CaMgTe4 (P21/c, monoclinic)
functional: SevenNet-0 (machine-learned potential)
unit cell volume: 394.1 Å³
number of atoms in the cell: 12

NaCuHgHfO4 (P2/c)
functional: HSE06
conventional cell volume (16 atoms): 240.5 Å³